Computed values

r2SCAN predicts that MoPt2-type Ni2V has an average on-site force constant of V of 167 N/m and an average on-site force constant of Ni of 156 N/m.